Simulation summary

Crystal, Symmetry, Functional, Remark, Result
holmium copper chloride HoCu₃Cl₆, R3, r²SCAN, 4f moments left out, total magnetic moment 0.00 μB per formula unit
rubidium lanthanum copper oxide RbLa₇Cu₁₆O₃₂, P2, r²SCAN+U, the magnetic order is undecided, magnetic moment 6.00 μB/formula unit
aluminum ruthenium oxide AlRuO₃, P2₁2₁2, r²SCAN, -, total magnetic moment 0.00 μB/formula unit
Li2Mg12ScAlO16, R-3m, r²SCAN, -, total magnetic moment 0.00 μB/formula unit
zirconium tungsten boride Zr₂WB₂, P4/mbm, r²SCAN, -, total magnetic moment 0.00 μB/formula unit
TlFe₇Sc₁₅GeS₃₂, Cm, r²SCAN, -, total spin moment per formula unit 4.00 μB
strontium tantalum molybdenum oxide Sr₂TaMoO₆, Fm-3m, r²SCAN+U, -, magnetic moment 0.00 μB per formula unit
Ba₄CoTa₂NbO₁₂, R-3m, r²SCAN, the magnetic order is undecided, total spin moment 2.91 μB per formula unit
lithium titanium nitride LiTi₄N₅, I4/m, r²SCAN, -, net moment 0.00 μB/formula unit
KBBF, P321, r²SCAN, -, net moment per formula unit 0.00 μB
SrMgZn4P4, P2/m, GGA-PBEsol, -, magnetic moment 0.00 μB/formula unit
BaMg2Si2, I4/mmm, r²SCAN, -, total moment μ_tot 0.00 μB per formula unit
Co-Pd-Ru compound Co₆PdRu, Pmm2, PBEsol+SOC, another spin order may be lower, total magnetic moment 9.89 μB per formula unit
Ta-Fe-Cu compound Ta₃Fe₂Cu, P4/mmm, r²SCAN, another spin order may be lower, total magnetic moment 2.14 μB/formula unit
cerium iridium silicide CeIrSi₃, I4mm, r²SCAN, -, M_tot per f.u. 0.00 Bohr magnetons
Sc5Si4, Pnma, GGA-PBEsol, -, magnetic moment 0.00 μB per formula unit